Simulation summary

RbPa3S6 (space group P21/m) / r2SCAN+rVV10 / Rb-site Vzz: 1.77 ×10²¹ V/m² / EFG asymmetry (Rb): 0.68 / magnitude of e²qQ/h at the Rb site: 5.70 MHz / highest-frequency Rb NQR line: 3.07 MHz